Calculated properties

Calculations on CoMn₅ [P6̄2m] with MACE-MPA-0 (machine-learned potential) yield a min. optical phonon freq. at Γ (imag. as negative) of 106.9 1/cm.

With HSE06, we obtain for InIrLaCa [Amm2] a min. optical phonon freq. at Γ (imag. as negative) of 77.38 1/cm.